Simulation summary

According to PBEsol, LaPd₂Ge₂ in I4/mmm has an enthalpy of formation of -0.89 eV/atom.

According to r2SCAN+rVV10, PbThI₆ in Amm2 has an enthalpy of formation of -1.12 eV/atom.

According to TPSS, TaRuN in P4/nmm (remark: doubtful: it includes the strain energy of another functional's geometry) has an enthalpy of formation of -0.59 eV/atom.

At the LDA level, molybdenum monocarbide in P3m1 shows an enthalpy of formation of 0.20 eV/atom. Experiment gives MoC (phase not stated) a formation enthalpy of -28.5 kJ/mol (298.15 K).

At the LDA level, diniobium carbide in P3̄m1 shows an enthalpy of formation of -0.53 eV/atom. Experiment gives Nb2C (Co2N type) a formation enthalpy of -44.5 kcal/mol (298 K).

According to r2SCAN, Sr₄N₂IF in R3̄m has an enthalpy of formation of -1.67 eV/atom.

According to PBEsol, WRuCuAl₅ in P4/mmm has an enthalpy of formation of -0.30 eV/atom.

According to PBE, TiTaN₂ in P6̄m2 has an enthalpy of formation of -1.38 eV/atom.

At the r2SCAN level, LiMgN in Pnma shows an enthalpy of formation of -0.78 eV/atom.

At the MS2 level, ordered Cd₀.₅Zn₀.₅S₀.₅Se₀.₅ in R3m shows an enthalpy of formation of -0.66 eV/atom.

At the r2SCAN level, Mn3Co3B2 in Amm2 shows an enthalpy of formation of -0.25 eV/atom.

At the r2SCAN level, NaPdF₆ in R3̄ shows an enthalpy of formation of -1.71 eV/atom.

At the r2SCAN level, MoNb2N3 in P-6m2 shows an enthalpy of formation of -1.01 eV/atom.

At the r2SCAN+rVV10 level, Al2CrS4 in I4/m shows an enthalpy of formation of -1.10 eV/atom.

According to PBEsol, AgIn in C2/m has an enthalpy of formation of 0.00 eV/atom.

According to r2SCAN, Ca₂ErGa₃ in Cmcm has an enthalpy of formation of -0.58 eV/atom.